Calculated properties

crystal, space group, functional, result
AuFeTi4, "P4/mmm, no. 123", SevenNet-0 (machine-learned potential), conventional cell volume (6 atoms) 93.92 Å³
galena (PbS), "Fm-3m, no. 225", r2SCAN meta-GGA, conventional cell volume (Z = 4) 213.2 Å³
LaSCl, P4/nmm, r2SCAN meta-GGA, conventional cell volume 165.1 Å³; number of formula units Z 2
ZnAgSr2, "P4/mmm, no. 123", SevenNet-l3i5 (machine-learned potential), conventional cell volume 123.4 Å³; number of atoms in the cell 4
CrBaRbF5, "I4/mmm, no. 139", r2SCAN+U+rVV10, conventional cell volume 532.2 Å³; number of formula units Z 4; volume per atom 16.63 Å³
HfLaSbO5, "P4/mmm, no. 123", r2SCAN+rVV10, conventional cell volume (16 atoms) 274.6 Å³; volume per atom 17.16 Å³
SnIrZr, "P-62c, no. 190", r2SCANh, conventional cell volume 343.3 Å³; number of atoms in the cell 18
CoIrGe, "P4/nmm, no. 129", DFT (PBEsol), conventional cell volume (Z = 2) 78.30 Å³